According to rev-vdW-DF2, BaSr2Mg2As4 [C2/m] has a unit cell volume of 506.2 Å³ and a number of formula units Z of 2.
According to r2SCAN meta-GGA, NbRh4In3 [Im-3m] has a unit cell volume (Z = 2) of 261.3 Å³.
At the r2SCAN meta-GGA level, Na2PdPtP2S8 [Fmmm] shows a unit cell volume of 1334 Å³ and a number of atoms in the cell of 56.
According to r2SCAN meta-GGA, SrLaZn2Ga2 [P-3m1] has a volume of the unit cell (Z = 1) of 144.7 Å³ and a volume per atom of 24.11 Å³.
At the r2SCAN meta-GGA level, Ca3Ga4O9 [Cmm2] shows a unit cell volume (96 atoms) of 1278 Å³.
According to r2SCAN meta-GGA, Cd2HgTe3 [I-4m2] has a unit cell volume (12 atoms) of 424.9 Å³.
At the vdW-DF2 level, Nb3Cr [C2/m] shows a unit cell volume (Z = 2) of 140.2 Å³.
According to SevenNet-l3i5 (machine-learned potential), BaAg2VSe2S2 [C2] has a cell volume V of 415.7 Å³ and a number of atoms in the cell of 16.
According to SCAN+rVV10, Ca2CoPt3 [R-3m] (remark: not the ground state) has a conventional cell volume (hexagonal axes) of 312.0 Å³ and a number of formula units Z of 3.
According to r2SCAN meta-GGA, BaAg3Sb2 [C2/m] has a unit-cell volume of 626.9 Å³ and a number of atoms in the cell of 24.
According to vdW-DF-cx, SnO [Fm-3m] has a unit cell volume (Z = 4) of 132.1 Å³.
According to HSEsol, Mo2C [P-3m1] has a unit cell volume (Z = 1) of 36.16 Å³ and a volume per atom of 12.05 Å³.